Calculated properties

Task: estimate the r²SCAN result for monoclinic Ag₂AuF₆ [C2/c, monoclinic].
Answer: energy above the convex hull 70 meV per atom, cohesion energy 2.84 eV per atom, DOS at EF 0.14 per eV per atom, γ_band 2.97 mJ/(mol K²), ρ 6.15 g cm⁻³ and SOC-corrected formation energy -1.246 eV per atom

Q: What does r2SCAN+rVV10 give for monoclinic CsNaTlCl₆ [Cm, monoclinic]?
A: The energy above the convex hull is 93 meV per atom, the cohesion energy is 2.75 eV per atom, the DOS at EF is 0.06 per eV per atom, the γ_band is 1.17 mJ/(mol K²), the ρ is 3.62 g cm⁻³ and the SOC-corrected formation energy is -1.392 eV per atom.

Task: estimate the r²SCAN result for monoclinic Li₃Cu₄SnO₈ [C2/m, monoclinic].
Answer: energy above the convex hull 53 meV per atom, cohesion energy 4.22 eV per atom, DOS at EF 0.11 per eV per atom, γ_band 4.3 mJ/(mol K²), ρ 5.58 g cm⁻³ and SOC-corrected formation energy -1.328 eV per atom

Q: What does r²SCAN give for triclinic Mg₄Ag₂In₃ [P1̄, triclinic]?
A: The energy above the convex hull is 53 meV per atom, the cohesion energy is 2.30 eV per atom, the DOS at EF is 0.34 per eV per atom, the γ_band is 7.29 mJ/(mol K²) and the ρ is 5.82 g cm⁻³.

Q: What does r2SCAN+rVV10 give for monoclinic Mn₂NbSe₆ [C2/m, monoclinic]?
A: The energy above the convex hull is 43 meV per atom, the cohesion energy is 4.07 eV per atom, the DOS at EF is 0.34 per eV per atom, the γ_band is 7.20 mJ/(mol K²) and the ρ is 5.72 g cm⁻³.

Task: estimate the r²SCAN result for monoclinic Cs₃Au₃Ga [C2/m, monoclinic].
Answer: energy above the convex hull 40 meV per atom, cohesion energy 2.48 eV per atom, DOS at EF 0.38 per eV per atom, γ_band 6.30 mJ/(mol K²), ρ 6.85 g cm⁻³ and SOC-corrected formation energy -0.300 eV per atom

Task: estimate the r²SCAN result for tetragonal MoNi₂Zn [P4/mmm, tetragonal].
Answer: energy above the convex hull 22 meV per atom, cohesion energy 4.23 eV per atom, DOS at EF 0.70 per eV per atom, γ_band 6.56 mJ/(mol K²) and ρ 9.47 g cm⁻³

Q: What does r²SCAN give for tetragonal Hf₆MoPt [I4/mmm, tetragonal]?
A: The energy above the convex hull is 83 meV per atom, the cohesion energy is 6.46 eV per atom, the DOS at EF is 1.04 per eV per atom, the γ_band is 19.52 mJ/(mol K²), the ρ is 14.1 g cm⁻³ and the SOC-corrected formation energy is -0.275 eV per atom.

Task: estimate the r²SCAN result for cubic AlTi₇N₈ [Fm3̄m, cubic].
Answer: energy above the convex hull 72 meV per atom, cohesion energy 6.50 eV per atom, DOS at EF 0.42 per eV per atom, γ_band 15.7 mJ/(mol K²) and ρ 5.26 g cm⁻³

Q: What does r²SCAN give for tetragonal Co₄Ga [I4/m, tetragonal]?
A: The energy above the convex hull is 44 meV per atom, the cohesion energy is 4.38 eV per atom, the DOS at EF is 0.68 per eV per atom, the γ_band is 8.05 mJ/(mol K²) and the ρ is 8.91 g cm⁻³.

Q: What does r2SCAN+rVV10 give for La6SnAs4 [Cmcm]?
A: The energy above the convex hull is 8 meV per atom, the cohesion energy is 5.27 eV per atom, the DOS at EF is 0.33 per eV per atom, the γ_band is 8.5 mJ/(mol K²), the ρ is 5.98 g cm⁻³ and the SOC-corrected formation energy is -1.536 eV per atom.

Q: What does r²SCAN give for orthorhombic CaCoNi [Imma, orthorhombic]?
A: The energy above the convex hull is 106 meV per atom, the cohesion energy is 3.79 eV per atom, the DOS at EF is 0.58 per eV per atom, the γ_band is 4.08 mJ/(mol K²) and the ρ is 5.61 g cm⁻³.

Q: What does r²SCAN give for cubic ScNiRhGa [F4̄3m, cubic]?
A: The energy above the convex hull is 72 meV per atom, the cohesion energy is 4.98 eV per atom, the DOS at EF is 0.63 per eV per atom, the γ_band is 5.92 mJ/(mol K²) and the ρ is 8.03 g cm⁻³.

Q: What does r²SCAN give for Y4GeP3 [Pm-3m]?
A: The energy above the convex hull is 77 meV per atom, the cohesion energy is 5.39 eV per atom, the DOS at EF is 0.27 per eV per atom, the γ_band is 5.20 mJ/(mol K²) and the ρ is 4.61 g cm⁻³.

Q: What does r²SCAN give for monoclinic Ag₄Ga₅Al [P2/m, monoclinic]?
A: The energy above the convex hull is 99 meV per atom, the cohesion energy is 2.86 eV per atom, the DOS at EF is 0.29 per eV per atom, the γ_band is 6.7 mJ/(mol K²) and the ρ is 7.80 g cm⁻³.

Q: What does r²SCAN give for tetragonal Au₅InGa [P4/mmm, tetragonal]?
A: The energy above the convex hull is 49 meV per atom, the cohesion energy is 3.29 eV per atom, the DOS at EF is 0.30 per eV per atom, the γ_band is 4.97 mJ/(mol K²), the ρ is 14.89 g cm⁻³ and the SOC-corrected formation energy is -0.094 eV per atom.

Task: estimate the r²SCAN result for monoclinic Ca₃NiC₄ [C2/m, monoclinic].
Answer: energy above the convex hull 64 meV per atom, cohesion energy 5.37 eV per atom, DOS at EF 0.38 per eV per atom, γ_band 7.20 mJ/(mol K²) and ρ 3.06 g cm⁻³

Task: estimate the r²SCAN result for orthorhombic VRuP [Pnma, orthorhombic].
Answer: energy above the convex hull 0.0 meV per atom, cohesion energy 5.58 eV per atom, DOS at EF 0.27 per eV per atom, γ_band 1.89 mJ/(mol K²) and ρ 7.65 g cm⁻³

Q: What does r²SCAN give for orthorhombic TbPtGe [Pnma, orthorhombic] (remark: 4f levels left out)?
A: The energy above the convex hull is 9 meV per atom, the DOS at EF is 0.41 per eV per atom, the γ_band is 2.91 mJ/(mol K²), the ρ is 12.15 g cm⁻³ and the SOC-corrected formation energy is -1.221 eV per atom.

Task: estimate the r²SCAN result for Lu5Si3B [P63/mcm].
Answer: energy above the convex hull 157 meV per atom, cohesion energy 5.27 eV per atom, DOS at EF 0.67 per eV per atom, γ_band 14.31 mJ/(mol K²) and ρ 8.85 g cm⁻³

Task: estimate the r2SCAN+rVV10 result for Y2GaSiI2 [P3m1].
Answer: energy above the convex hull 7 meV per atom, cohesion energy 4.43 eV per atom, DOS at EF 0.19 per eV per atom, γ_band 2.70 mJ/(mol K²), ρ 5.27 g cm⁻³ and SOC-corrected formation energy -1.183 eV per atom

Q: What does r²SCAN give for orthorhombic CaPtGa₄ [Cmcm, orthorhombic]?
A: The energy above the convex hull is 35 meV per atom, the cohesion energy is 3.80 eV per atom, the DOS at EF is 0.28 per eV per atom, the γ_band is 3.96 mJ/(mol K²), the ρ is 7.71 g cm⁻³ and the SOC-corrected formation energy is -0.610 eV per atom.

Q: What does r²SCAN give for orthorhombic AgRhSnS₃ [Cmcm, orthorhombic]?
A: The energy above the convex hull is 108 meV per atom, the cohesion energy is 3.83 eV per atom, the DOS at EF is 0.15 per eV per atom, the γ_band is 2.16 mJ/(mol K²), the ρ is 5.63 g cm⁻³ and the SOC-corrected formation energy is -0.418 eV per atom.

Q: What does r2SCAN+rVV10 give for orthorhombic Y₆AlSe₄ [Cmcm, orthorhombic]?
A: The energy above the convex hull is 0.0 meV per atom, the cohesion energy is 5.29 eV per atom, the DOS at EF is 0.55 per eV per atom, the γ_band is 14.3 mJ/(mol K²) and the ρ is 5.27 g cm⁻³.

Q: What does r²SCAN give for tetragonal BaCo₄Sn₆ [I4̄2m, tetragonal]?
A: The energy above the convex hull is 142 meV per atom, the cohesion energy is 3.73 eV per atom, the DOS at EF is 0.29 per eV per atom, the γ_band is 7.6 mJ/(mol K²), the ρ is 8.22 g cm⁻³ and the SOC-corrected formation energy is -0.048 eV per atom.

Task: estimate the r²SCAN result for tetragonal MnNi₉Al₂ [P4/mmm, tetragonal].
Answer: energy above the convex hull 8 meV per atom, cohesion energy 4.70 eV per atom, DOS at EF 0.56 per eV per atom, γ_band 15.8 mJ/(mol K²) and ρ 7.99 g cm⁻³

Task: estimate the r²SCAN result for Pt5AuSi [P4/mmm].
Answer: energy above the convex hull 41 meV per atom, cohesion energy 5.52 eV per atom, DOS at EF 0.66 per eV per atom, γ_band 10.92 mJ/(mol K²), ρ 18.14 g cm⁻³ and SOC-corrected formation energy -0.285 eV per atom

Task: estimate the r²SCAN result for hexagonal TiNb₂AlB₈ [P6/mmm, hexagonal].
Answer: energy above the convex hull 23 meV per atom, cohesion energy 6.56 eV per atom, DOS at EF 0.21 per eV per atom, γ_band 6.0 mJ/(mol K²) and ρ 5.41 g cm⁻³

Task: estimate the r²SCAN result for FeIr [C2/m].
Answer: energy above the convex hull 79 meV per atom, cohesion energy 6.02 eV per atom, DOS at EF 0.74 per eV per atom, γ_band 3.48 mJ/(mol K²), ρ 15.47 g cm⁻³ and SOC-corrected formation energy -0.122 eV per atom

Q: What does r²SCAN give for orthorhombic SrMnN₃ [Cmcm, orthorhombic]?
A: The energy above the convex hull is 65 meV per atom, the cohesion energy is 4.49 eV per atom, the DOS at EF is 0.26 per eV per atom, the γ_band is 3.10 mJ/(mol K²) and the ρ is 4.50 g cm⁻³.

Q: What does r²SCAN give for orthorhombic V₆Cr₅Ga [Immm, orthorhombic]?
A: The energy above the convex hull is 64 meV per atom, the cohesion energy is 4.06 eV per atom, the DOS at EF is 0.89 per eV per atom, the γ_band is 25.2 mJ/(mol K²) and the ρ is 6.81 g cm⁻³.

Q: What does r²SCAN give for tetragonal Ca₂Eu₂P₂O [I4/mmm, tetragonal]?
A: The energy above the convex hull is 0.0 meV per atom, the cohesion energy is 4.50 eV per atom, the DOS at EF is 0.12 per eV per atom, the γ_band is 1.96 mJ/(mol K²) and the ρ is 4.84 g cm⁻³.